Simulation summary

Q: What does r2SCAN with HSE06 band edges give for $\mathrm{Cr_{Ta}}$ in wolframite TaInO$_{4}$ (defect formation energy minimized over growth conditions) (remark: further charges may be stable)?
A: The formation energy E$_{f}$ of the defect with charge -1 for a Fermi level at the top of the valence band is 3.59 eV and the formation energy E$_{f}$ of the defect with charge -2 for a Fermi level at the top of the valence band is 6.78 eV.

Q: What does r2SCAN with HSE06 band edges give for $\mathrm{Co_{i}}$ in 2H delafossite CoAgO$_{2}$ (defect formation energy minimized over growth conditions) (remark: further charges may be stable)?
A: The formation energy E$_{f}$ of the defect with charge +2 for a Fermi level at the top of the valence band is 2.49 eV, the formation energy E$_{f}$ of the defect with charge +1 for a Fermi level at the top of the valence band is 3.08 eV and the formation energy E$_{f}$ of the defect with charge 0 for a Fermi level at the top of the valence band is 4.31 eV.

Q: What does r2SCAN with HSE06 band edges give for $\mathrm{Ca_{i}}$ in HfCa$_{6}$O$_{8}$ (space group Fm$\bar{3}$m) (defect formation energy minimized over growth conditions) (remark: further charges may be stable)?
A: The formation energy E$_{f}$ of the defect with charge +2 for a Fermi level at the top of the valence band is -8.21 eV.

Q: What does r2SCAN with HSE06 band edges give for $\mathrm{S_{Zn}}$ in Zn$_{2}$MgS$_{3}$ (space group Imm2) (defect formation energy minimized over growth conditions)?
A: The formation energy E$_{f}$ of the defect with charge +3 for a Fermi level at the top of the valence band is 1.44 eV, the formation energy E$_{f}$ of the defect with charge +2 for a Fermi level at the top of the valence band is 1.15 eV, the formation energy E$_{f}$ of the defect with charge +1 for a Fermi level at the top of the valence band is 1.52 eV, the formation energy E$_{f}$ of the defect with charge 0 for a Fermi level at the top of the valence band is 2.35 eV, the formation energy E$_{f}$ of the defect with charge -1 for a Fermi level at the top of the valence band is 4.32 eV and the formation energy E$_{f}$ of the defect with charge -2 for a Fermi level at the top of the valence band is 7.00 eV.

Q: What does r2SCAN+rVV10 with HSE06 band edges give for $\mathrm{P_{Si}}$ in GeSiS$_{3}$ (space group P2$_{1}$/c) (defect formation energy minimized over growth conditions)?
A: The formation energy E$_{f}$ of the defect with charge +1 for a Fermi level at the top of the valence band is -0.23 eV, the formation energy E$_{f}$ of the defect with charge 0 for a Fermi level at the top of the valence band is 1.73 eV and the formation energy E$_{f}$ of the defect with charge -1 for a Fermi level at the top of the valence band is 2.98 eV.

Q: What does r2SCAN+rVV10 with HSE06 band edges give for $\mathrm{F_{Te}}$ in AlGaTe$_{3}$ (space group Cc) (Wyckoff position 4a at (0.4, 0.08, 0.65), chemical potentials most favourable to the defect) (remark: further charges may be stable)?
A: The formation energy E$_{f}$ of the defect with charge +1 for a Fermi level at the top of the valence band is 1.26 eV, the formation energy E$_{f}$ of the defect with charge 0 for a Fermi level at the top of the valence band is 1.92 eV and the formation energy E$_{f}$ of the defect with charge -1 for a Fermi level at the top of the valence band is 2.51 eV.

Q: What does r2SCAN with HSE06 band edges give for Tb on Ag's site in K2Ag4S3 (space group C2/m) (site 4i at 0.48 0 0.87, in the growth that favours it most) (remark: further charges may be stable)?
A: The formation energy E$_{f}$ of the defect with charge +2 for a Fermi level at the top of the valence band is 1.28 eV, the formation energy E$_{f}$ of the defect with charge +1 for a Fermi level at the top of the valence band is 2.08 eV and the formation energy E$_{f}$ of the defect with charge 0 for a Fermi level at the top of the valence band is 2.93 eV.

Q: What does r2SCAN with HSE06 band edges give for $\mathrm{V_{K}}$ in Sc$_{2}$KF$_{7}$ (space group Cmmm) (defect formation energy minimized over growth conditions) (remark: further charges may be stable)?
A: The formation energy E$_{f}$ of the defect with charge 0 for a Fermi level at the top of the valence band is 0.90 eV and the formation energy E$_{f}$ of the defect with charge -1 for a Fermi level at the top of the valence band is 3.45 eV.

Task: estimate the r2SCAN with HSE06 band edges result for $\mathrm{Be_{B}}$ in Al$_{7}$BN$_{8}$ (space group Cm) (defect formation energy minimized over growth conditions) (remark: further charges may be stable).
Answer: formation energy E$_{f}$ of the defect with charge 0 for a Fermi level at the top of the valence band 0.09 eV and formation energy E$_{f}$ of the defect with charge -1 for a Fermi level at the top of the valence band 1.16 eV

Q: What does r2SCAN+rVV10 with HSE06 band edges give for $\mathrm{Sb_{Sr}}$ in SrSb$_{2}$F$_{12}$ (space group P$\bar{1}$) (defect formation energy minimized over growth conditions) (remark: further charges may be stable)?
A: The formation energy E$_{f}$ of the defect with charge +2 for a Fermi level at the top of the valence band is -3.95 eV and the formation energy E$_{f}$ of the defect with charge +1 for a Fermi level at the top of the valence band is -3.11 eV.

Q: What does r2SCAN with HSE06 band edges give for N on O's site in SrSn(PO4)2 (space group C2/c) (site 8f at 0.16 0.46 0.4, in the growth that favours it most)?
A: The formation energy E$_{f}$ of the defect with charge +1 for a Fermi level at the top of the valence band is 2.30 eV, the formation energy E$_{f}$ of the defect with charge 0 for a Fermi level at the top of the valence band is 2.80 eV and the formation energy E$_{f}$ of the defect with charge -1 for a Fermi level at the top of the valence band is 5.53 eV.

Task: estimate the r2SCAN with HSE06 band edges result for $\mathrm{H_{i}}$ in yavapaiite-type BaGeP$_{2}$O$_{8}$ (defect formation energy minimized over growth conditions).
Answer: formation energy E$_{f}$ of the defect with charge +1 for a Fermi level at the top of the valence band -2.00 eV, formation energy E$_{f}$ of the defect with charge 0 for a Fermi level at the top of the valence band 3.03 eV and formation energy E$_{f}$ of the defect with charge -1 for a Fermi level at the top of the valence band 7.15 eV

Task: estimate the r2SCAN with HSE06 band edges result for $\mathrm{Zr_{La}}$ in La$_{3}$ONS$_{2}$ (space group C2/m) (4i site at (0.39, 0, 0.05), under the growth conditions most favorable for the defect) (remark: further charges may be stable).
Answer: formation energy E$_{f}$ of the defect with charge +1 for a Fermi level at the top of the valence band -0.98 eV and formation energy E$_{f}$ of the defect with charge 0 for a Fermi level at the top of the valence band 1.90 eV

Task: estimate the r2SCAN with HSE06 band edges result for $\mathrm{V_{O}}$ in Ge$_{2}$ON$_{2}$ (space group Cmc2$_{1}$) (equilibrated with the crystal's decomposition phases).
Answer: formation energy E$_{f}$ of the defect with charge +2 for a Fermi level at the top of the valence band -1.48 eV, formation energy E$_{f}$ of the defect with charge +1 for a Fermi level at the top of the valence band -0.06 eV, formation energy E$_{f}$ of the defect with charge 0 for a Fermi level at the top of the valence band 0.69 eV, formation energy E$_{f}$ of the defect with charge -1 for a Fermi level at the top of the valence band 4.95 eV and formation energy E$_{f}$ of the defect with charge -2 for a Fermi level at the top of the valence band 9.66 eV

Q: What does r2SCAN with HSE06 band edges give for $\mathrm{N_{O}}$ in gamma-Ca$_{2}$GeO$_{4}$ (Wyckoff 4c, x = 0.41, y = 0.25, z = 0.26, in the chemical potential limit that most favors the defect)?
A: The formation energy E$_{f}$ of the defect with charge +1 for a Fermi level at the top of the valence band is 1.75 eV, the formation energy E$_{f}$ of the defect with charge 0 for a Fermi level at the top of the valence band is 2.83 eV and the formation energy E$_{f}$ of the defect with charge -1 for a Fermi level at the top of the valence band is 5.64 eV.

Task: estimate the r2SCAN with HSE06 band edges result for S vacancy in pyrite-type CdS2 (space group Pa-3) (in the growth that favours it most).
Answer: formation energy E$_{f}$ of the defect with charge 0 for a Fermi level at the top of the valence band 0.84 eV, formation energy E$_{f}$ of the defect with charge -1 for a Fermi level at the top of the valence band 3.08 eV, formation energy E$_{f}$ of the defect with charge -2 for a Fermi level at the top of the valence band 4.35 eV and formation energy E$_{f}$ of the defect with charge -3 for a Fermi level at the top of the valence band 5.75 eV